When Be5Ti (space group P6/mmm) (on the lattice of Be5Hf) is calculated with PBEsol, the out-of-plane (c-axis) ρλ product is 19.71 10⁻¹⁶ Ω m².